{"formula": "ordered Hf0.5Ti0.5O2", "sg": "Pmc21", "xc": "AM05", "cell volume [Å³]": 221.0, "number of atoms in the cell": 12}
{"formula": "Y2PO", "sg": "Pmmn", "xc": "r2SCAN meta-GGA", "cell volume V (8 atoms) [Å³]": 160.0}
{"formula": "SnMg4Ge3N8", "sg": "P1", "xc": "PET-OMAD-S (machine-learned potential)", "conventional cell volume [Å³]": 197.0, "number of formula units Z": 1}
{"formula": "AlCu2Ba", "sg": "C2/m", "xc": "HISS+SOC", "conventional cell volume [Å³]": 187.7, "number of atoms in the cell": 8}
{"formula": "NiLuGe", "sg": "Pnma", "xc": "r2SCAN meta-GGA", "unit cell volume (12 atoms) [Å³]": 199.1}
{"formula": "GaAlNP", "sg": "P1", "xc": "DFT (PBEsol)", "unit cell volume [Å³]": 182.4, "number of formula units Z": 3, "volume per atom [Å³]": 15.20}
{"formula": "TaWNb2Si4P4", "sg": "I4mm", "xc": "DFT (PBEsol)", "unit cell volume [Å³]": 350.7, "number of formula units Z": 2, "volume per atom [Å³]": 14.61}
{"formula": "In4O4TeSe", "sg": "Cmmm", "xc": "DFT (PBEsol)", "cell volume V [Å³]": 333.8, "number of formula units Z": 2}